Calculated properties

## Cs3Zr2P5S18 (space group No. 9)
r2SCAN+rVV10 results
mean Bader atomic volume of cesium: 39.6 Å^3
mean Bader atomic volume of zirconium: 12.5 Å^3
mean Bader atomic volume of phosphorus: 10.0 Å^3
mean Bader atomic volume of sulfur: 31.5 Å^3

## Pd25Ge9(10-10) slab (space group No. 147), 2 Pd termination above Pd3Ge3
DFT-r2SCAN results
electron work function: 4.74 eV

## Mg3FePt4 (space group No. 123)
DFT-r2SCAN results
Fe–Pt nearest-neighbor distance: 2.63 angstrom
Mg–Pt nearest-neighbor distance: 2.74 angstrom

## FeCu2Al4 (space group No. 139)
DFT-r2SCAN results
remark: metallic, and in good metals electrons carry most of the heat
bulk modulus divided by modulus of rigidity: 1.59
longitudinal sound velocity: 6.67 km s⁻¹
transverse speed of sound: 3.90 km s⁻¹
mean sound velocity v_m: 4.33 km s⁻¹
Debye temperature θ_D: 535 K
theoretical minimum κ_L: 1.4 W/mK